| crystal | symmetry | method | result |
|---|---|---|---|
| Co2Ir3 | R-3m | r²SCAN + spin-orbit coupling | orbital moment μ_L of Co for spins parallel to the c axis 0.093 μ_B |
| Y3CoRu2 intermetallic | P4/mmm, #123 | r²SCAN + spin-orbit coupling | orbital moment μ_L of Co for spins parallel to the c axis 0.049 μ_B; orbital magnetic moment of cobalt with spins along the a axis 0.051 μ_B; orbital magnetic moment of ruthenium with spins along the a axis 0.001 μ_B |
| EuIF | P4/nmm | r²SCAN + spin-orbit coupling | orbital magnetic moment of iodine with spins along the a axis 0.002 μ_B |
| CrRh3Pt12 intermetallic | P4/mmm, #123 | r²SCAN + spin-orbit coupling | orbital moment μ_L of Cr for spins parallel to the c axis 0.114 μ_B; orbital magnetic moment of chromium with spins along [110] 0.138 μ_B |
| VCoNiZn | P4mm | r²SCAN + spin-orbit coupling | orbital moment μ_L of V for spins parallel to the c axis 0.002 μ_B; orbital moment μ_L of Co for spins parallel to the c axis 0.036 μ_B; orbital magnetic moment of vanadium with spins along the a axis 0.004 μ_B; orbital magnetic moment of cobalt with spins along the a axis 0.039 μ_B; orbital magnetic moment of nickel with spins along the a axis 0.018 μ_B |
| Nb6VPt | Pm-3 | r²SCAN + spin-orbit coupling | orbital magnetic moment of vanadium with spins along the a axis -0.048 μ_B |
| CrNiRhIr intermetallic | Pmm2, #25 | r²SCAN + spin-orbit coupling | Cr orbital moment for magnetization along the b axis 0.005 μ_B; Ni orbital moment for magnetization along the b axis 0.070 μ_B; orbital moment μ_L of Cr for spins parallel to the c axis 0.035 μ_B |
| V2MoCo | P4/mmm | r²SCAN + spin-orbit coupling | orbital moment μ_L of V for spins parallel to the c axis 0.011 μ_B; orbital moment μ_L of Co for spins parallel to the c axis 0.049 μ_B; orbital magnetic moment of vanadium with spins along the a axis 0.009 μ_B; orbital magnetic moment of cobalt with spins along the a axis 0.048 μ_B |